crystal, symmetry, theory, result
rock-salt TiC, Fm3̄m, rSCAN, unit cell volume (8 atoms) 80.77 Å³
trigonal SnGeSi₂O₈, P3m1, MACE-MPA-0+D3(BJ) (machine-learned potential), volume of the conventional unit cell 246.5 Å³; number of formula units Z 1; volume per atom 20.54 Å³